DFT results

We ran r²SCAN on Ga2AlAsTe3 [Cm, monoclinic] and found that its density is 5.11 g/cm³, its energy above competing phases is 30 meV/atom and its cohesive energy is 3.15 eV/atom.

We ran r2SCAN+rVV10 on amorphous Ge12Te88 (remark: a learned potential made the glass) and found that its density is 5.619 g/cm³, its Young's modulus is 19.333 GPa, its mean coordination is 2.420 and its formation energy is 0.101 eV/atom.

We ran r2SCAN+rVV10 on CsKAg4Te2Se [C2/m] and found that its density is 6.04 g/cm³, its energy above competing phases is 20 meV/atom and its cohesive energy is 3.02 eV/atom.

When Eu2FeH6 [Fm-3m, cubic] ((001) plane strained biaxially by -0.5%) is calculated with GGA-PBEsol, the density is 6.773 g/cm³, the mean distance to the nearest neighbour is 1.814 Å, the shortest distance from Fe to its first shell of neighbours is 1.614 Å, the longest distance from Fe to its first shell of neighbours is 1.615 Å and the strain normal to the (001) plane is 0.300 %.

When a-Ge23Si13Te42.2Se21.8 (at.%) is calculated with a learned potential, the density is 4.520 g/cm³, the number density is 29.772 atoms/nm³ and the mean coordination is 2.744.

We ran r²SCAN on hexagonal BaTcO3 (nonmagnetic calculation) and found that its density is 7.09 g/cm³, its cohesive energy is 5.67 eV/atom and its states at Fermi level is 0.706 per eV per atom.

We ran r2SCAN+U on Sr2NiTeO6 [Fm-3m, cubic] and found that its density is 6.12 g/cm³. When Sr2NiTeO6 (monoclinic distorted perovskite, C2/m) is measured, the density is 6.15 g/cm³ (X-ray density, X-ray diffraction).

When Ti4Mn3Pt [Pmmm, orthorhombic] is calculated with r²SCAN, the density is 8.27 g/cm³.

We ran r2SCAN+rVV10 on a-Si0.94La0.06O0.83N0.76 (remark: a learned potential made the glass) and found that its density is 3.083 g/cm³, its Young's modulus is 153.696 GPa, its mean coordination of the cations is 4.132, its mean bond length is 1.764 Å and its formation energy is -2.005 eV/atom.

When a-Si0.78Zr0.22O0.35N1.1 is calculated with r2SCAN+rVV10 (remark: a learned potential made the glass), the density is 3.67 g/cm³.

We ran r²SCAN on Sr3Ni7N4 [Immm, orthorhombic] and found that its density is 5.49 g/cm³ and its states at Fermi level is 0.36 per eV per atom.

We ran GGA-PBEsol on YNi2Zn3 [P6/mmm, hexagonal] and found that its density is 7.54 g/cm³, its energy above competing phases is -15 meV/atom and its states at Fermi level is 0.60 per eV per atom.